DFT results

formula, symmetry, theory, volume of the unit cell [Å³], number of formula units Z, volume per atom [Å³]
HfCuAg2, P4, r2SCAN meta-GGA, 1382, 20, 17.27